Computed values

## B2RhRuSr [I-4m2]
r²SCAN results
mean imaginary part of the interband dielectric function from 800 to 2500 nm: 3.3

## AgIn2Te4 [I-4]
r²SCAN+rVV10 results
mean imaginary part of the interband dielectric function from 800 to 2500 nm: 5.4

## Fe6Ge6Mg [P6/mmm]
r²SCAN results
mean imaginary part of the interband dielectric function from 800 to 2500 nm: 41

## AgCu2S4Si [I-42m]
r²SCAN results
mean imaginary part of the interband dielectric function from 800 to 2500 nm: 5.9

## AgLaPd2 [R-3m]
r²SCAN results
mean imaginary part of the interband dielectric function from 800 to 2500 nm: 22

## nickel monoboride [Pnma]
r²SCAN results
mean imaginary part of the interband dielectric function from 800 to 2500 nm: 27

## Au8CuIn2 [C2/m]
r²SCAN results
mean imaginary part of the interband dielectric function from 800 to 2500 nm: 36

## Sr2MgAu3Sb4 [P-4m2]
r²SCAN+rVV10 results
mean imaginary part of the interband dielectric function from 800 to 2500 nm: 9.1

## Ca2SbZn [Amm2]
r²SCAN+rVV10 results
mean imaginary part of the interband dielectric function from 800 to 2500 nm: 4.3

## Ge2LaMgMn [I-4m2]
r²SCAN results
mean imaginary part of the interband dielectric function from 800 to 2500 nm: 25

## La5Ni5Zn2 [C2/m]
r²SCAN results
mean imaginary part of the interband dielectric function from 800 to 2500 nm: 39